Calculated properties

r2SCAN+rVV10 predicts that LaHBrCl (R3m) has a V_zz(La) of 10.5 ×10²¹ V/m², a η_Q(La) of 0.00, a size of the La NMR quadrupolar coupling C_Q of 52.4 MHz, a maximum lanthanum nuclear quadrupole resonance (NQR) frequency of 11.2 MHz, a V_zz(H) of -0.40 ×10²¹ V/m² and a η_Q(H) of 0.00.

r2SCAN+rVV10 predicts that AgSb (Cmcm) has a V_zz(Ag) of 0.79 ×10²¹ V/m², a η_Q(Ag) of 0.06, a V_zz(Sb) of 6.32 ×10²¹ V/m², a η_Q(Sb) of 0.50, a size of the Sb NMR quadrupolar coupling C_Q of 83.0 MHz and a maximum antimony nuclear quadrupole resonance (NQR) frequency of 23.8 MHz.

r²SCAN gives La3Mg5 (Im-3m) a V_zz(La) of 1.98 ×10²¹ V/m², a η_Q(La) of 0.00, a size of the La NMR quadrupolar coupling C_Q of 9.89 MHz and a maximum lanthanum nuclear quadrupole resonance (NQR) frequency of 2.12 MHz.

r2SCAN+rVV10 predicts that palladium(II) fluoride (P2_1/c) has a V_zz(F) of -14.4 ×10²¹ V/m² and a η_Q(F) of 0.93.

r2SCAN+rVV10 gives TlGdSiSe4 (P21) a V_zz(Si) of -0.85 ×10²¹ V/m² and a η_Q(Si) of 0.63.

r²SCAN gives K2OsO2Cl4 (I4/mmm) a V_zz(K) of -0.38 ×10²¹ V/m², a η_Q(K) of 0.00, a size of the K NMR quadrupolar coupling C_Q of 0.560 MHz, a maximum potassium nuclear quadrupole resonance (NQR) frequency of 0.280 MHz, a V_zz(O) of -9.29 ×10²¹ V/m² and a η_Q(O) of 0.00.

r2SCAN+U predicts that Cs2Pu3O6 (C2/m) has a V_zz(Cs) of -16.6 ×10²¹ V/m², a η_Q(Cs) of 0.02, a size of the Cs NMR quadrupolar coupling C_Q of 1.37 MHz and a maximum cesium nuclear quadrupole resonance (NQR) frequency of 0.294 MHz.

r²SCAN gives ScNi2B (P6_222) a V_zz(Sc) of -1.79 ×10²¹ V/m², a η_Q(Sc) of 0.72, a size of the Sc NMR quadrupolar coupling C_Q of 9.53 MHz, a maximum scandium nuclear quadrupole resonance (NQR) frequency of 1.93 MHz, a V_zz(Ni) of 1.08 ×10²¹ V/m² and a η_Q(Ni) of 0.88.

r²SCAN predicts that Pt2ZnGa3 (Pmc21) has a V_zz(Zn) of 4.25 ×10²¹ V/m², a η_Q(Zn) of 0.92, a size of the Zn NMR quadrupolar coupling C_Q of 12.5 MHz and a maximum zinc nuclear quadrupole resonance (NQR) frequency of 3.36 MHz.

r2SCAN+rVV10 gives LiRuBr6 (C2/m) a V_zz(Li) of 0.15 ×10²¹ V/m², a η_Q(Li) of 0.18, a size of the Li NMR quadrupolar coupling C_Q of 0.145 MHz, a maximum lithium nuclear quadrupole resonance (NQR) frequency of 0.073 MHz, a V_zz(Ru) of -2.85 ×10²¹ V/m² and a η_Q(Ru) of 0.56.

r²SCAN predicts that ThNi2P2 (Pnma) has a V_zz(Th) of -7.56 ×10²¹ V/m², a η_Q(Th) of 0.39, a size of the Th NMR quadrupolar coupling C_Q of 568 MHz and a maximum thorium nuclear quadrupole resonance (NQR) frequency of 166 MHz.

r²SCAN predicts that white tin (tin) has a V_zz(Sn) of 4.06 ×10²¹ V/m² and a η_Q(Sn) of 0.00.